First-principles data

Within HISS, C4H6N4O3S2 in P-1, no. 2 (at 3 GPa) (remark: doubtful) is found to have a mh* (harmonic average over directions) of 5.920 m_0.